First-principles data

Task: estimate the r2SCAN+rVV10 result for Fr5CuO2Te (P4/mmm, No. 123).
Answer: nearest neighbours (Cu–O) 1.78 Å, nearest neighbours (Fr–O) 3.02 Å and nearest neighbours (Fr–Te) 4.02 Å

Task: estimate the DFT (r2SCAN) result for LiPO3 (P2_1/c, No. 14).
Answer: nearest neighbours (P–O) 1.48 Å and nearest neighbours (Li–O) 1.91 Å

Task: estimate the DFT (r2SCAN) result for CoRh3Ir4 (C2/m, No. 12).
Answer: nearest neighbours (Co–Ir) 2.64 Å, nearest neighbours (Rh–Ir) 2.66 Å and nearest neighbours (Rh–Rh) 2.69 Å

Task: estimate the DFT (r2SCAN) result for La3CuSiS7 (P6_3, No. 173).
Answer: nearest neighbours (Si–S) 2.10 Å, nearest neighbours (Cu–S) 2.25 Å and nearest neighbours (La–S) 2.88 Å

Task: estimate the DFT (r2SCAN) result for ScMgRh (Pnma, No. 62).
Answer: nearest neighbours (Mg–Rh) 2.65 Å and nearest neighbours (Sc–Rh) 2.71 Å

Task: estimate the r2SCAN+rVV10 result for Ni2RhTe6 (P-31m, No. 162).
Answer: nearest neighbours (Ni–Te) 2.58 Å and nearest neighbours (Rh–Te) 2.64 Å

Q: What does r2SCAN+rVV10 give for C4H4CdN4O6 (P2_1/c, No. 14)?
A: The nearest neighbours (C–H) is 1.08 Å, the nearest neighbours (O–N) is 1.23 Å, the nearest neighbours (C–N) is 1.33 Å and the nearest neighbours (Cd–N) is 2.32 Å.

Task: estimate the DFT (r2SCAN) result for Ca3GaAlGe2 (Imm2).
Answer: nearest neighbours (Ga–Al) 2.45 Å, nearest neighbours (Al–Ge) 2.50 Å, nearest neighbours (Ga–Ge) 2.50 Å, nearest neighbours (Ca–Ge) 3.11 Å and nearest neighbours (Ca–Ga) 3.13 Å

Task: estimate the DFT (r2SCAN) result for Li2HgGeO4 (I-42m, No. 121).
Answer: nearest neighbours (Ge–O) 1.76 Å, nearest neighbours (Li–O) 1.98 Å and nearest neighbours (Hg–O) 2.26 Å

Task: estimate the DFT (r2SCAN) result for Ca4AgGa (P4/mmm, No. 123).
Answer: nearest neighbours (Ca–Ga) 3.16 Å and nearest neighbours (Ca–Ag) 3.18 Å

Task: estimate the DFT (r2SCAN) result for Sc5Cu4In (P4/mmm, No. 123).
Answer: nearest neighbours (Sc–Cu) 2.80 Å and nearest neighbours (Sc–In) 3.12 Å

Q: What does DFT (r2SCAN) give for Ti5Pd4P4 (I4/m, No. 87)?
A: The nearest neighbours (Pd–P) is 2.38 Å and the nearest neighbours (Ti–P) is 2.48 Å.